Computed values

r²SCAN predicts that YRh<sub>2</sub>Sn [#225] has a shear modulus G of 49 GPa and a Young's modulus of elasticity of 131 GPa.